Calculated properties

| compound | symmetry | functional | modulus of elasticity in shear [GPa] | elastic modulus [GPa] | negative ratio of transverse to axial strain | theoretical density [g/cm³] | K [GPa] | universal anisotropic index |
|---|---|---|---|---|---|---|---|---|
| Nb3Te2 | P21/m | DFT-r2SCAN | 47.0 | 120 | 0.28 | 7.85 | 90.5 | 0.54 |
| La4MgSn12 | #229 | DFT-r2SCAN | 20.8 | 55.7 | 0.34 | 7.11 | 57.7 | 0.18 |